Calculated properties

compound & space group & case & functional & remark & result \\
\hline
InMgYLa & F-43m & - & DFT-r2SCAN & - & imaginary part of the interband dielectric function at 3 eV 14; imaginary part of the interband dielectric function at 5 eV 4.2 \\
ZrCu3S4 & P-43m & -1.5% biaxial strain in the (001) plane, other dimensions held & DFT-r2SCAN & - & density of states within about 0.2 eV of the Fermi energy 0.986 states/eV per atom; strain energy per atom 3.026 meV atom⁻¹; mean in-plane stress (negative in compression) -1.474 GPa \\
M'-LuTaO4 & P2/c & - & DFT-r2SCAN & - & ⟨q$_{Bader}$⟩(Lu) 2.28 e; ⟨q$_{Bader}$⟩(Ta) 2.99 e; ⟨q$_{Bader}$⟩(O) -1.32 e \\
C$_6$H$_{10}$N$_8$O$_5$ & P-1 & - & r2SCAN+rVV10 & - & electron effective mass 8.90 m_0 \\
ZnNi$_4$Sr$_2$Sb$_3$ & P-4m2 & - & DFT-r2SCAN & - & unscreened free-carrier plasma energy ħω_p 3.97 eV; lowest bare plasma energy over all polarisations 3.29 eV; lowest plasmon energy ħω_pl 13.99 eV; −ε$_1$/ε$_2$ at 633 nm 0.38; absorptance averaged over the solar spectrum in the opaque limit 45 %; luminous transmittance of a 10 nm thick film 41 % \\
NiCoSi & P6$_3$/mmc & - & optB88-vdW & doubtful: it includes the strain energy of another functional's geometry & E$_f$ -0.38 eV/atom \\
Rh$_2$NiLa$_2$Si$_3$ & Amm2 & - & DFT-r2SCAN & metallic, and in good metals electrons carry most of the heat & bulk modulus divided by modulus of rigidity 1.98; speed of longitudinal sound waves 5.50 km/s; transverse sound velocity 3.02 km/s; average sound velocity 3.37 km/s; Debye temperature (Θ$_D$) 379 K; minimum lattice contribution to the thermal conductivity 0.92 W/m·K \\
Al$_4$NiPt$_2$Ru & Cmmm & (010) plane strained biaxially by +2% & DFT-r2SCAN & - & longest Ru bond length in the first coordination shell 3.132 Å; strain along the (010) plane normal -3.221 % \\